First-principles data

Formula; Space group; Case; Method; Remark; Result
cubic perovskite TlNiF3; -; -; DFT-PBEsol; -; "m_h* (harmonic average over directions) 3.136 m₀; largest on-site spin moment 1.531 μB"
MgNb2N4; C2/m; -; DFT-r2SCAN; -; net magnetic moment μ 0.00 μ_B/atom
H9 N1 O13 Y4; P2_1, no. 4; -; DFT-r2SCAN; signs depend on the cell's orientation; "Pockels coefficient r52 0.67 pm/V; Pockels coefficient r63 0.41 pm/V; Pockels coefficient r43 -0.34 pm/V; Pockels coefficient r61 0.34 pm/V; Pockels coefficient r41 0.28 pm/V; Pockels coefficient r12 0.28 pm/V"
Bi1 Rh1 S1; P2_13, no. 198; -; r2SCAN+rVV10; -; maximum directional lattice thermal conductivity at 300 K from the Boltzmann transport equation with r2SCAN 29.06 W/(m·K)
Ir1 Pd2 Sc8; C2/m, no. 12; -; DFT-r2SCAN; -; DOS at the Fermi level (SOC included) 0.79 per eV per atom
S1 Se2 Te1 Zn4; R3m, no. 160; -; PET-OMat-S (machine-learned potential); -; lowest q = 0 optical phonon frequency ν_opt (minus sign if imaginary) 36.08 cm-1
F6 Ta1 Zn1; P312, no. 149; -; DFT-r2SCAN; "doubtful: a missing or small moment may come from starting with too little spin, or none; without LO-TO splitting"; highest optical phonon frequency at Γ 599 cm-1
Cr1 K3 O8; I-42m, no. 121; O_i (q = 0), cell size N_atoms = 24; M06-SX; -; "computed widest gap in the density of states around E_F 3.539 eV; computed highest occupied to lowest unoccupied eigenvalue gap 3.539 eV; total magnetization of the cell 2 μB; largest on-site spin moment 1.633 μB"